* SrLa2Pt9 (R-3m): DFT (r2SCAN) magnitude of the La quadrupole coupling constant 9.92 MHz, highest La NQR frequency 2.13 MHz
* SrCa10Ag3 (Fm-3m): DFT (r2SCAN) calculated band gap 0.00 eV
* Cs2TeF7 (C2/c): DFT (r2SCAN) F 2p electron count per atom (filled states) 5.6, band center ε_2p − E_VBM of occupied F states -4.07 eV
* ThNi2Zn (R-3m): DFT (r2SCAN) ⟨V_Bader⟩(Th) 22.7 Å3, ⟨V_Bader⟩(Ni) 15.7 Å3, ⟨V_Bader⟩(Zn) 14.3 Å3
* Co2Sn (P63/mmc): DFT (PBEsol) formation energy per atom 0.10 eV per atom
* TaSBr (F-43m): DFT (r2SCAN) total magnetic moment per atom 0.17 μB per atom
* Ca2Ga3Si (Cm): DFT (r2SCAN) unscreened Drude ħω_p 3.76 eV, smallest principal Drude plasma energy ħω_p 3.20 eV, ħω of the lowest plasmon 13.55 eV, solar absorptance of an opaque sample 44 %, T_vis of a 10 nm film 23 %, hyperbolic bandwidth 0.00 eV
* 4H-SiC, H_C, 2a (0, 0, 0.19): r²SCAN with HSE06 band edges (remark: further charges may be stable) zero-phonon transition energy for hole capture by the q = 0 defect 2.03 eV, lattice relaxation energy for hole capture by the 0 charge state 0.45 eV, mean phonon energy ħω for hole capture at q = 0 76 meV, HR factor S, lower limit (h⁺ capture, charge state 0) 5.9, classical hole capture barrier (q = 0) 1.40 eV, emission maximum assuming radiative hole capture by a center of charge 0 1.58 eV
* LaFe6Sn6 (P6/mmm): DFT (r2SCAN) (remark: metallic, and in good metals electrons carry most of the heat) Pugh ratio (K/G) 1.71, longitudinal acoustic velocity 4.50 km s⁻¹, transverse sound velocity 2.58 km s⁻¹, Debye velocity 2.87 km s⁻¹, Debye temperature 324 K, minimum lattice thermal conductivity κ_min 0.78 W/(m K)
* Cu5FeCl12 (P-1): r²SCAN+U+rVV10 mean Bader charge on copper atoms 1.01 e, mean Bader charge on iron atoms 1.36 e, mean Bader charge on chlorine atoms -0.53 e
* PbSn2ZnS4 (Cm), (100)-plane biaxial strain: -3%: DFT (PBEsol) strain-induced change in total energy 7.817 meV atom⁻¹, ⟨σ∥⟩ (tension positive) -1.768 GPa
* Fe12GaSi3 (R-3m), (0001) slab: DFT (r2SCAN) surface formation energy 2.21 J m⁻²
* Gd2Ti2O7 (Fd-3m): DFT (r2SCAN) maximum phonon frequency 794 cm⁻¹, mean phonon frequency 332 cm⁻¹, Debye temperature ΘD based on the mean phonon frequency ⟨ω⟩ 637 K, maximum phonon gap width Δω_max 85 cm⁻¹, vibrational energy at 0 K 61.8 meV atom⁻¹, constant-volume specific heat (Cv, 298 K) 0.413 kJ/(kg K)
* ScInSn (P21/c): DFT (r2SCAN) ε1 at 633 nm -2.7, ε″(633 nm) 32
* DyBi2O4Cl (P4/mmm): DFT (r2SCAN) vibrational free energy at 50 K 48 meV atom⁻¹, vibrational free energy at 100 K 45 meV atom⁻¹, vibrational free energy at 200 K 30 meV atom⁻¹, vibrational free energy at 298 K 6 meV atom⁻¹, vibrational free energy at 600 K -107 meV atom⁻¹, vibrational free energy at 1000 K -315 meV atom⁻¹
* La4FeSb2S10 (Pbcm): DFT (r2SCAN) electron effective mass along [001] 1.1 m_e, electron effective mass along [010] 10 m_e, effective mass of electrons along the crystallographic a axis 17 m_e
* Y3Sc2Al2N7 (I4/mmm): DFT (PBEsol) atomic volume 12.1 Å³ per atom
* Ba2CeRhO6 (Fm-3m): hybrid DFT (HSE06) calculated band gap 0.94 eV
* C13H15N3O2S (P-1): r²SCAN+rVV10 main component Vzz of the EFG tensor at S 4.00 ×10²¹ V/m², S quadrupolar asymmetry parameter ηQ 0.15, magnitude of the S quadrupole coupling constant 6.71 MHz, highest S NQR frequency 3.37 MHz
* Na2NiCoF8 (Cmmm): r²SCAN+U atomic volume 12.3 Å³ per atom
* KZn3(CO3)4 (R32): DFT (r2SCAN) main component Vzz of the EFG tensor at K -2.75 ×10²¹ V/m², K quadrupolar asymmetry parameter ηQ 0.00, magnitude of the K quadrupole coupling constant 4.00 MHz, highest K NQR frequency 2.00 MHz, main component Vzz of the EFG tensor at Zn 1.98 ×10²¹ V/m², Zn quadrupolar asymmetry parameter ηQ 0.20
* Lu2Zn2O5 (Pca21): DFT (r2SCAN) total magnetic moment per atom 0.00 μB per atom
* TaNi4 (I4/m): MACE-MPA-0 (machine-learned potential) lowest Γ-point phonon frequency excluding acoustic modes (imaginary reported as negative) 131.6 cm⁻¹
* D03 Fe3Ga (Fm-3m), +2.25% shear strain between [001] and [110]: DFT (PBEsol) (remark: without LO-TO splitting) highest-frequency Γ mode without LO–TO splitting 298 cm⁻¹